DFT results

At the HSE12s level, C6H2Br2N2O [P212121] (remark: doubtful) shows a hole conductivity effective mass (directional harmonic mean) of 4.717 m0.
According to DFT (r2SCAN), RbCoIrS$_3$ [P2$_1$/m, No. 11] has an n-type DOS effective mass of 9.3 m0, a N$_C$ (300 K) of 7.1e+20 per cm³, a separation between the lowest conduction band and the next one of the same spin of 0.18 eV, an effective mass of a hole (m*$_h$) of 4.3 m0, a m$_h$* (DOS) of 5.6 m0 and an effective valence band density of states (300 K) of 3.3e+20 per cm³.